First-principles data

formula  space group  functional  cell volume [Å³]  number of formula units Z
ZrTaB4  P6/mmm, #191  r2SCAN  57.90  1